Simulation summary

| Compound | Space group | Theory | Result |
|---|---|---|---|
| MgCdSi2P4 | I-4 | HISS | unit cell volume 332.3 Å³; number of formula units Z 2 |
| Na2S | P63/mmc | MACE-MPA-0 (machine-learned potential) | unit cell volume (6 atoms) 125.3 Å³ |
| Sc2Be2I | P-6m2 | GGA-PBE | unit cell volume 95.50 Å³; number of atoms in the cell 5; volume per atom 19.10 Å³ |
| Ni2MnGeO6 | P1 | r²SCAN+U | unit cell volume (20 atoms) 207.6 Å³ |
| tetragonal As₂Ga₄PSb | I-4 | r²SCAN | unit cell volume 375.8 Å³; number of formula units Z 2; volume per atom 23.49 Å³ |
| trigonal AlGeO₃ | P-31m | r²SCAN+rVV10 | unit cell volume (Z = 2) 115.6 Å³; volume per atom 11.56 Å³ |
| tetragonal N₆Sc₅Y | P4/mmm | PET-OMat-S+D3(BJ) (machine-learned potential) | unit cell volume (12 atoms) 141.7 Å³ |
| orthorhombic LaMg₆Sn₆ | Immm | r²SCAN | unit cell volume (Z = 2) 649.5 Å³ |
| tetragonal Ag₂In₅ | I4/mmm | r²SCAN | unit cell volume (14 atoms) 326.6 Å³; volume per atom 23.33 Å³ |
| orthorhombic CoFeP | Pnma | r²SCAN | unit cell volume 129.1 Å³; number of atoms in the cell 12; volume per atom 10.76 Å³ |
| PbMgOCl2 | C2/m | r²SCAN | unit cell volume (20 atoms) 405.2 Å³ |
| orthorhombic K₂Na₄O₆ | Pbca | r²SCAN+rVV10 | unit cell volume (48 atoms) 694.6 Å³ |
| rutile-type nickel fluoride | - | r²SCAN+U | unit cell volume (6 atoms) 66.78 Å³; volume per atom 11.13 Å³ |
| TaTiWMo5 | I4mm | GGA-PBEsol | unit cell volume (Z = 2) 249.2 Å³ |
| TiWO5 | I4mm | r²SCAN | unit cell volume 242.1 Å³; number of formula units Z 2 |
| monoclinic As₇PS₁₂ | Pm | HSE06+D3 | unit cell volume 435.7 Å³; number of atoms in the cell 20; volume per atom 21.79 Å³ |